Computed values

formula & symmetry & method & result \\
\hline
rocksalt hafnium carbide & - & PBEsol & conventional cell volume (Z = 4) 98.39 Å³ \\
YAsO2F2 & No. 115 & optB88-vdW & conventional cell volume 78.45 Å³; number of atoms in the cell 6 \\